First-principles data

Within PBEsol+DMFT at 600 K with a fixed double counting, Co3Ru (P63/mmc) (double counting: fixed, bands: pbesol, kelvin: 600) is found to have a proportion of states on the magnetic ions at the poorer edge of the DMFT band gap, defined as 0 if the gap is absent or set by a broad band of 0.00 %.

The H interstitial adjacent to a N-for-O substitution (H_i–N_O) in cubic yttrium oxide was studied in r²SCAN (remark: the host may rearrange around N_O–H_i(+5); N_O–H_i(+5) may not be converged), where its ε(5+/4+) − E_v equals -0.03 eV.